First-principles data

La2CuInSe5 (Cmc2_1) by r²SCAN+rVV10 => net moment m per formula unit 0.00 μ_B
CsSnSbTe3 (P2_1/m) by r²SCAN+rVV10 => net moment m per formula unit 0.00 μ_B